Computed values

| Formula | Space group | System | Theory | Remark | Result |
|---|---|---|---|---|---|
| cubic Rh2MnGa | #225 | - | DFT-r2SCAN | - | magnetization M 0.00 μ_B/atom |
| monoclinic Co3(P2O7)2 | #14 | - | r2SCAN+U | - | electron effective mass along the a axis 2.7 m0 |
| monoclinic KDyP4O12 | #15 | - | r2SCAN shifted to the HSE06 gap | 4f levels left out | optical absorption edge at 1 μm⁻¹ (direct transitions only) 8.26 eV; theoretical absorption edge offset above E_g 0.80 eV; optical absorption edge at 10 μm⁻¹ (direct transitions only) 8.95 eV; α_dir(589 nm) 0.00 per μm; ideal solar cell efficiency for a 0.5 μm thick absorber with direct absorption only 0.0 % |
| monoclinic Au3BiTe4 | #12 | constrained to the Ag3BiTe4 lattice | DFT-PBEsol | - | theoretical band gap 0.00 eV |